LDA gives α-quartz SiO2 (P3121) a cell volume V of 103.0 Å³, a number of formula units Z of 3 and a volume per atom of 11.45 Å³. LDA predicts that TiSi<sub>2</sub>C<sub>3</sub> (I-4m2) has a cell volume (Z = 2) of 132.2 Å³.